formula, symmetry, method, cell volume (8 atoms) [Å³]
MoP, P63/mmc, PET-MAD-S 1.6 (machine-learned potential), 115.4